Computed values

rock-salt scandium mononitride in Fm-3m, No. 225; DFT (PBEsol); volume of the unit cell (Z = 4) 89.04 Å³; volume per atom 11.13 Å³
Ti4Mn3Fe3Ni2 in P-6m2, No. 187; DFT (r2SCAN); conventional cell volume (12 atoms) 163.8 Å³